## Al2ZnSnN4 (Pm), lattice fixed to that of Sc2ZnSnN4
PBEsol results
mean distance to the nearest neighbour: 1.992 Å
mean distance from the Al site to its 4 nearest neighbours: 2.036 Å

## TaTi4S7Se3 (P3m1), on the lattice of TaSn4S7Se3
r2SCAN+D3(BJ) results
mean distance to the nearest neighbour: 2.505 Å
mean distance from the Ti site to its 6 nearest neighbours: 2.506 Å

## C6HF5O (Cc), -3% uniaxial strain along [100], other dimensions held
r2SCAN+D3(BJ) results
mean distance to the nearest neighbour: 1.279 Å
shortest distance from O to its first shell of neighbours: 0.968 Å
longest distance from O to its first shell of neighbours: 0.976 Å

## wurtzite CdS (P6_3mc), shear strain of +3% between the [0001] and [11-20] directions
HSE06 results
mean distance to the nearest neighbour: 2.547 Å
shortest distance from Cd to its first shell of neighbours: 2.547 Å
longest distance from Cd to its first shell of neighbours: 2.556 Å

## HfZrTi2N4 (P4mm), (110)-oriented surface, 6.6 Å thick film
r2SCAN results
mean distance to the nearest neighbour: 2.103 Å
distance between the film's outermost nuclei: 4.689 Å
shortest distance between two atoms: 1.977 Å

## MoReS2Te2 (Cm), shear strain of +1.2% between the [001] and [010] directions
r2SCAN+D3(BJ) results
mean distance to the nearest neighbour: 2.488 Å
shortest distance from Mo to its first shell of neighbours: 2.407 Å
longest distance from Mo to its first shell of neighbours: 2.747 Å

## Bi3Sb3S2Te7 (P1), 2D sheet, 2 layers thick
HSE06+D3 results
mean distance to the nearest neighbour: 2.822 Å
height between the outermost atoms: 17.93 Å
mean spacing of the layers: 10.36 Å

## CdI2-type TiTe2, shear strain of +3% between the [1-100] and [11-20] directions
r2SCAN+D3(BJ) results
mean distance to the nearest neighbour: 2.748 Å
shortest distance from Ti to its first shell of neighbours: 2.748 Å
longest distance from Ti to its first shell of neighbours: 2.774 Å